{"compound": "Mn3PdP2", "space_group": "Pmc21", "method": "r2SCAN meta-GGA", "density of states at the Fermi energy [per eV per atom]": 0.10}
{"compound": "monoclinic LiInMo2O8", "space_group": "#15", "method": "r2SCAN meta-GGA", "average Li vibrational frequency ωav [cm^-1]": 288, "average In vibrational frequency ωav [cm^-1]": 166, "average Mo vibrational frequency ωav [cm^-1]": 278, "average O vibrational frequency ωav [cm^-1]": 456}
{"compound": "trigonal Pd3Pt6Ag", "space_group": "#164", "method": "r2SCAN meta-GGA", "elastic constant C11 [GPa]": 327, "elastic constant C12 [GPa]": 169, "elastic constant C13 [GPa]": 165, "elastic constant C33 [GPa]": 311, "elastic constant C44 [GPa]": 34.4, "elastic constant C14 [GPa]": -6.0}
{"compound": "(100)-oriented tetragonal CsCuBr3 surface", "space_group": "#139", "system": "14.6 Å film", "method": "r2SCAN meta-GGA", "γ_surf [J/m2]": 0.14}